PBE gives CsLiF2 (P4/mmm, no. 123) (remark: doubtful: the cell and its end members may not have kept one structure) an energy of mixing from LiF and CsF in the Fm-3m structure of 485.2 meV/atom.